Computed values

Q: What does DFT-r2SCAN give for IrPtCuGa [F-43m]?
A: The average Ir Bader charge is -0.61 e, the average Pt Bader charge is -0.65 e, the average Cu Bader charge is 0.36 e and the average Ga Bader charge is 0.90 e.

Task: estimate the DFT-r2SCAN result for antiperovskite Ni3InN.
Answer: average Ni Bader charge 0.26 e, average In Bader charge 0.46 e and average N Bader charge -1.25 e

Q: What does DFT-r2SCAN give for orthorhombic Mg2MnRuAs2 [Ibam]?
A: The average Mg Bader charge is 1.60 e, the average Mn Bader charge is 0.48 e, the average Ru Bader charge is -0.77 e and the average As Bader charge is -1.46 e.

Q: What does DFT-r2SCAN give for orthorhombic TmWC2 [Pnma]?
A: The average Tm Bader charge is 1.78 e, the average W Bader charge is 1.60 e and the average C Bader charge is -1.69 e.

Task: estimate the DFT-r2SCAN result for monoclinic La8Co3Rh [Cm].
Answer: average La Bader charge 0.78 e, average Co Bader charge -1.48 e and average Rh Bader charge -1.75 e

Task: estimate the DFT-r2SCAN result for tetragonal ScZrCu2 [P4/mmm].
Answer: average Sc Bader charge 1.49 e, average Zr Bader charge 1.25 e and average Cu Bader charge -1.37 e

Q: What does DFT-r2SCAN give for orthorhombic SrAuIn [Pnma]?
A: The average Sr Bader charge is 1.38 e, the average Au Bader charge is -1.39 e and the average In Bader charge is 0.01 e.

Q: What does DFT-r2SCAN give for triclinic Cs2SiO2(OH)2 [P-1]?
A: The average Cs Bader charge is 0.88 e, the average H Bader charge is 0.61 e, the average Si Bader charge is 3.28 e and the average O Bader charge is -1.56 e.

Q: What does DFT-r2SCAN give for orthorhombic Pd6Zn5In [Cmmm]?
A: The average Pd Bader charge is -0.49 e, the average Zn Bader charge is 0.45 e and the average In Bader charge is 0.67 e.

Task: estimate the DFT-r2SCAN result for trigonal La3Rh9GeB2 [P-3m1].
Answer: average La Bader charge 1.55 e, average Rh Bader charge -0.52 e, average Ge Bader charge 0.08 e and average B Bader charge -0.02 e

Task: estimate the r2SCAN+rVV10 result for C4H10Cl2S2Zn [P21/c].
Answer: average Zn Bader charge 1.06 e, average C Bader charge -0.13 e, average H Bader charge 0.08 e, average S Bader charge -0.02 e and average Cl Bader charge -0.68 e

Q: What does r2SCAN+U give for Cu3ZnV4O14 [P1]?
A: The average Cu Bader charge is 1.32 e, the average Zn Bader charge is 1.44 e, the average V Bader charge is 2.31 e and the average O Bader charge is -1.05 e.

Q: What does DFT-r2SCAN give for tetragonal Pt7InSb2 [I4/mmm]?
A: The average Pt Bader charge is -0.45 e, the average In Bader charge is 1.16 e and the average Sb Bader charge is 0.99 e.

Q: What does DFT-r2SCAN give for tetragonal LaMnIrSi2 [I-4m2]?
A: The average La Bader charge is 1.51 e, the average Mn Bader charge is 0.54 e, the average Ir Bader charge is -1.61 e and the average Si Bader charge is -0.22 e.

Task: estimate the DFT-r2SCAN result for tetragonal LaScPd5Si2 [P4/mmm].
Answer: average La Bader charge 1.47 e, average Sc Bader charge 1.71 e, average Pd Bader charge -0.74 e and average Si Bader charge 0.26 e

Task: estimate the DFT-r2SCAN result for tetragonal HfTi3Pd12 [P4/mmm].
Answer: average Hf Bader charge 1.84 e, average Ti Bader charge 1.58 e and average Pd Bader charge -0.55 e

Q: What does DFT-r2SCAN give for Sc3Pd12Bi [P4/mmm]?
A: The average Sc Bader charge is 1.67 e, the average Pd Bader charge is -0.48 e and the average Bi Bader charge is 0.71 e.

Task: estimate the DFT-r2SCAN result for hexagonal CaIr3B2 [P6/mmm].
Answer: average Ca Bader charge 1.40 e, average Ir Bader charge -0.52 e and average B Bader charge 0.08 e

Task: estimate the r2SCAN+rVV10 result for C8H22I6N2Sn2 [C2/c].
Answer: average N Bader charge -1.11 e, average H Bader charge 0.14 e, average Sn Bader charge 0.95 e, average C Bader charge 0.08 e and average I Bader charge -0.56 e

Task: estimate the DFT-r2SCAN result for rhombohedral CaLaY2In4 [R-3m].
Answer: average Ca Bader charge 1.31 e, average La Bader charge 1.16 e, average Y Bader charge 1.44 e and average In Bader charge -1.34 e

Task: estimate the DFT-r2SCAN result for L10 VPt.
Answer: average V Bader charge 1.12 e and average Pt Bader charge -1.12 e

Q: What does DFT-r2SCAN give for tetragonal praseodymium tetraboride [P4/mbm]?
A: The average Pr Bader charge is 1.64 e and the average B Bader charge is -0.41 e.

Q: What does r2SCAN+rVV10 give for monoclinic Tl2PbZrTe4 [C2/c]?
A: The average Tl Bader charge is 0.48 e, the average Pb Bader charge is 0.77 e, the average Zr Bader charge is 1.81 e and the average Te Bader charge is -0.88 e.

Q: What does DFT-r2SCAN give for Ti6AlSb2 [P-62m]?
A: The average Ti Bader charge is 0.93 e, the average Al Bader charge is -1.86 e and the average Sb Bader charge is -1.87 e.